Simulation summary

| Formula | Symmetry | Method | Result |
|---|---|---|---|
| monoclinic Zn4Se3Te | Cm | DFT (PBEsol) | volume of the conventional unit cell 380.8 Å³; number of formula units Z 2 |
| magnetite (Fe3O4) | Fd-3m | r2SCAN meta-GGA | volume of the unit cell (Z = 8) 583.0 Å³ |
| hexagonal diamond Si | P6_3/mmc | PW91 | cell volume V 81.82 Å³; number of atoms in the cell 4 |
| cubic Ti-Pt-Cu-Al compound TiPtCuAl | F-43m | DFT (PBEsol) | unit cell volume (Z = 4) 225.7 Å³ |
| spinel In2MgS4 | - | r2SCAN+rVV10 | cell volume V (Z = 8) 1245 Å³ |
| rhombohedral PrBa2SbO6 | R-3 | r2SCAN meta-GGA | cell volume V (hexagonal axes) 480.6 Å³; number of formula units Z 3 |
| NaLiZn3Te4 | P-43m | SevenNet-0 (machine-learned potential) | unit-cell volume 256.3 Å³; number of formula units Z 1 |
| monoclinic OsSbS | P2_1/c | PET-MAD-S 1.6 (machine-learned potential) | volume of the conventional unit cell 225.3 Å³; number of formula units Z 4 |